Formula, Symmetry, Theory, ΔE_hull [meV per atom], Cohesive energy (E_coh) [eV/atom], N(EF) [per eV per atom], γ_band [mJ/(mol K²)], Volumetric mass density [g/cm3]
SrYCu2, P4/mmm, r²SCAN, 110, 3.50, 0.90, 8.48, 5.33
Pd₆YZr, P4/mmm, r²SCAN, 0.0, 5.18, 0.19, 3.52, 10.27